First-principles data

Zn6MgO7 [Cm, No. 8], neutral oxygen vacancy defect (site 7 of 7), 28-atom cell, chemical potentials of the pure elements
functional: MACE-MPA-0+D3(BJ) (machine-learned potential)
E_form: 5.41 eV

Ca3YAu4 [Im-3m], neutral Au-on-Ca antisite, 32-atom cell, from the pure elements
functional: DFT-PBEsol
E_form: 1.22 eV